Computed values

At the r²SCAN+U+rVV10 level, lepidocrocite (iron(III) oxide-hydroxide) (Cmc2_1, no. 36) (at 600 kelvin) shows a wavenumber below which vibrational modes carry 50% of the heat current of 80 1/cm and a wavenumber below which vibrational modes carry 90% of the heat current of 270 1/cm.
At the r²SCAN+rVV10 level, rhombohedral MnPt3Se8 (R-3m, no. 166) (at 300 kelvin) shows a wavenumber below which vibrational modes carry 50% of the heat current of 47 1/cm and a wavenumber below which vibrational modes carry 90% of the heat current of 84 1/cm.
At the r2SCAN level, hexagonal RbScO2 (P6_3/mmc, no. 194) (at 600 kelvin) shows a wavenumber below which vibrational modes carry 50% of the heat current of 91 1/cm and a wavenumber below which vibrational modes carry 90% of the heat current of 277 1/cm.
According to r2SCAN, chalcopyrite MgSiAs2 (I-42d) (at 300 K) has a wavenumber below which vibrational modes carry 50% of the heat current of 54 1/cm and a wavenumber below which vibrational modes carry 90% of the heat current of 119 1/cm.
At the r2SCAN level, Zr3AlC2 MAX phase (P6_3/mmc, no. 194) (at 600 kelvin) shows a wavenumber below which vibrational modes carry 50% of the heat current of 81 1/cm and a wavenumber below which vibrational modes carry 90% of the heat current of 216 1/cm.
According to r2SCAN, trigonal PdSnF6 (P-31c, no. 163) (at 300 kelvin) has a wavenumber below which vibrational modes carry 50% of the heat current of 47 1/cm and a wavenumber below which vibrational modes carry 90% of the heat current of 122 1/cm.
According to r2SCAN, tetragonal CuIn3P2S2 (P-4m2, no. 115) (at 600 kelvin) has a wavenumber below which vibrational modes carry 50% of the heat current of 35 1/cm and a wavenumber below which vibrational modes carry 90% of the heat current of 83 1/cm.
At the r²SCAN+U level, orthorhombic ordered Mg0.5Zn0.5V2O5 (Amm2, no. 38) (at 300 kelvin) shows a wavenumber below which vibrational modes carry 50% of the heat current of 60 1/cm and a wavenumber below which vibrational modes carry 90% of the heat current of 480 1/cm.
At the r2SCAN level, monoclinic KBPO4F (Cc, no. 9) (at 600 kelvin) shows a wavenumber below which vibrational modes carry 50% of the heat current of 246 1/cm and a wavenumber below which vibrational modes carry 90% of the heat current of 625 1/cm.
According to r2SCAN, anti-CdI2-type dititanium monoxide (at 300 kelvin) has a wavenumber below which vibrational modes carry 50% of the heat current of 159 1/cm and a wavenumber below which vibrational modes carry 90% of the heat current of 293 1/cm.
At the r²SCAN+U level, cubic ZnMo2O4 (Fd-3m, no. 227) (at 300 kelvin) shows a wavenumber below which vibrational modes carry 50% of the heat current of 73 1/cm and a wavenumber below which vibrational modes carry 90% of the heat current of 164 1/cm.
According to r2SCAN, monoclinic In2Ti2O7 (C2/m, no. 12) (at 600 kelvin) has a wavenumber below which vibrational modes carry 50% of the heat current of 60 1/cm and a wavenumber below which vibrational modes carry 90% of the heat current of 289 1/cm.
According to r²SCAN+rVV10, rhombohedral CdInPS (R3m, no. 160) (at 600 kelvin) has a wavenumber below which vibrational modes carry 50% of the heat current of 39 1/cm and a wavenumber below which vibrational modes carry 90% of the heat current of 89 1/cm.
According to r2SCAN, CsMgF3 (Pm-3m) (at 300 K) has a wavenumber below which vibrational modes carry 50% of the heat current of 67 1/cm and a wavenumber below which vibrational modes carry 90% of the heat current of 261 1/cm.
At the r²SCAN+rVV10 level, brannerite-type magnesium metavanadate (at 600 kelvin) shows a wavenumber below which vibrational modes carry 50% of the heat current of 111 1/cm and a wavenumber below which vibrational modes carry 90% of the heat current of 725 1/cm.
At the r2SCAN level, trigonal InSiO3 (P-31m, no. 162) (at 600 kelvin) shows a wavenumber below which vibrational modes carry 50% of the heat current of 56 1/cm and a wavenumber below which vibrational modes carry 90% of the heat current of 174 1/cm.
According to r2SCAN, tetragonal VAu4 (I4/m, no. 87) (at 300 kelvin) has a wavenumber below which vibrational modes carry 50% of the heat current of 42 1/cm and a wavenumber below which vibrational modes carry 90% of the heat current of 92 1/cm.
According to r²SCAN+U, ScCrTeO6 (P-31c) (at 600 K) has a wavenumber below which vibrational modes carry 50% of the heat current of 83 1/cm and a wavenumber below which vibrational modes carry 90% of the heat current of 238 1/cm.
According to r2SCAN, Ge (P43212) (at 300 K) has a wavenumber below which vibrational modes carry 50% of the heat current of 41 1/cm and a wavenumber below which vibrational modes carry 90% of the heat current of 82 1/cm.
At the r²SCAN+rVV10 level, monoclinic Ba2Cu2ZrSe5 (C2/m, no. 12) (at 300 kelvin) shows a wavenumber below which vibrational modes carry 50% of the heat current of 38 1/cm and a wavenumber below which vibrational modes carry 90% of the heat current of 89 1/cm.
At the r2SCAN level, triclinic CuSnF6 (P-1, no. 2) (at 300 kelvin) shows a wavenumber below which vibrational modes carry 50% of the heat current of 58 1/cm and a wavenumber below which vibrational modes carry 90% of the heat current of 199 1/cm.
At the r2SCAN level, tetragonal BiGaCrO6 (P4_2nm, no. 102) (at 600 kelvin) shows a wavenumber below which vibrational modes carry 50% of the heat current of 69 1/cm and a wavenumber below which vibrational modes carry 90% of the heat current of 198 1/cm.
At the r²SCAN+rVV10 level, monoclinic GeSiS3 (P2_1/c, no. 14) (at 600 kelvin) shows a wavenumber below which vibrational modes carry 50% of the heat current of 36 1/cm and a wavenumber below which vibrational modes carry 90% of the heat current of 253 1/cm.
According to r2SCAN, Ti3TaN4 (Pm-3m) (at 600 K) has a wavenumber below which vibrational modes carry 50% of the heat current of 90 1/cm and a wavenumber below which vibrational modes carry 90% of the heat current of 234 1/cm.